Simulation summary

| Crystal | Symmetry | Method | Result |
|---|---|---|---|
| monoclinic C$_6$H$_{14}$Cl$_2$MnN$_2$O$_4$ | P2$_1$, no. 4 | r²SCAN+rVV10 | unit cell volume 573.6 Å³; number of atoms in the cell 58 |
| tetragonal Al$_2$SSe$_2$ | I4$_1$md, no. 109 | MACE-MPA-0+D3(BJ) (machine-learned potential) | conventional cell volume 524.2 Å³; number of formula units Z 4; volume per atom 26.21 Å³ |
| tetragonal Li$_2$O | P4$_2$/mnm, no. 136 | PBEsol | unit cell volume 56.36 Å³; number of formula units Z 2; volume per atom 9.394 Å³ |
| tetragonal BeCdGe$_2$N$_4$ | I$\bar{4}$, no. 82 | r2SCAN | unit cell volume 177.8 Å³; number of formula units Z 2; volume per atom 11.11 Å³ |
| Hf3N2 | C2/m | PET-MAD-S 1.6 (machine-learned potential) | volume of the conventional unit cell (10 atoms) 138.1 Å³ |
| orthorhombic SnAu$_5$Ag$_3$ | Imm2, no. 44 | r2SCAN | volume of the unit cell (Z = 2) 325.2 Å³ |
| HfO2 | Pa-3 | PBE | cell volume (12 atoms) 140.0 Å³; volume per atom 11.67 Å³ |
| Zn5Si2O8(O2) | C2221 | r2SCAN | unit cell volume (68 atoms) 837.8 Å³ |
| rhombohedral GaCo$_4$Be$_2$Ge | R$\bar{3}$m, no. 166 | PBEsol | cell volume V (hexagonal axes) 243.5 Å³; number of atoms in the cell 24 |
| rhombohedral AlGaAsSb | R3m, no. 160 | PET-OMAD-S (machine-learned potential) | unit-cell volume (hexagonal axes, 12 atoms) 307.4 Å³ |
| Ca3La2Ag3VF18 | Pm | PBE0 | cell volume 383.1 Å³; number of atoms in the cell 27 |
| orthorhombic VMnSr$_2$O$_5$ | Ima2, no. 46 | PBE+U | unit cell volume 530.6 Å³; number of atoms in the cell 36 |
| monoclinic IrRuV$_2$ | P2$_1$/m, no. 11 | r2SCAN | conventional cell volume (8 atoms) 108.6 Å³; volume per atom 13.58 Å³ |
| hexagonal AlZnLa$_3$S$_7$ | P6$_3$, no. 173 | HSE06 | conventional cell volume (Z = 2) 556.3 Å³ |
| hexagonal SnSiC$_2$ | P6$_3$mc, no. 186 | PBE | conventional cell volume 106.8 Å³; number of formula units Z 2; volume per atom 13.35 Å³ |
| trigonal GaTlPAs | P3m1, no. 156 | PBEsol | volume of the unit cell 99.26 Å³; number of atoms in the cell 4; volume per atom 24.81 Å³ |